NbO₃Sr (space group Imma); HSE06; calculated band gap: 0.00 eV
Br₄Cl₄TiZr (space group P1̄), 2/2 superlattice; HSE06+D3; calculated band gap: 3.26 eV
Y2Ta4Al3N3 (space group C2/c); r2SCAN; resistivity times mean free path along worst axis: 28.3 ×10⁻¹⁶ Ω m²
Nb₄O₇ (space group P1̄); r2SCAN; formation energy: -2.61 eV per atom